## C17H15NO5 (P-1, No. 2)
r2SCAN+rVV10 results
avg. Bader vol. (C): 9.0 Å3
avg. Bader vol. (H): 6.4 Å3
avg. Bader vol. (O): 15.7 Å3
avg. Bader vol. (N): 7.2 Å3

## Tl3Sr2UTe6 (C2/m, No. 12)
r2SCAN+rVV10 results
convex hull distance ΔE_hull: 18 meV/atom
E_coh per atom: 3.73 eV atom⁻¹
density ρ: 6.79 g/cm3
spin-orbit-corrected formation energy per atom: -1.037 eV atom⁻¹